Computed values

According to r2SCAN, AgCu2TaS4 (P-42m) has a distance to the next valence band of 0.00 eV.
At the r2SCAN level, orthorhombic Co₄Mg₉Sc₁₁ (Cmmm, #65) shows a resistivity times mean free path along worst axis of 29.5 ×10⁻¹⁶ Ω m² and a spin polarisation of current of 40 %.
According to r2SCAN, tetragonal PdCo₂Ta (P4/mmm, #123) has a states at the Fermi level of 0.25 per eV per atom.
At the r²SCAN+U and HSE06 level, tetragonal chromium tantalate (I4₁md, #109) shows an elastic constant (C11) of 491 GPa, an elastic constant (C12) of 28.6 GPa, an elastic constant (C13) of 156 GPa, an elastic constant (C33) of 453 GPa, an elastic constant (C44) of 119 GPa and an elastic constant (C66) of 45.9 GPa.